DFT results

tetragonal GeSe4Zn2 (space group I-42m)
functional: r2SCAN meta-GGA
Fröhlich electron–LO-phonon coupling constant α for the conduction band: 0.474
binding energy of the large electron polaron: 13.0 meV
mp* (large electron polaron): 0.242 m_0
Fröhlich polaron coupling constant αh of valence-band holes: 1.03
Eb of the large hole polaron: 28.0 meV
mean LO-phonon energy ELO: 27 meV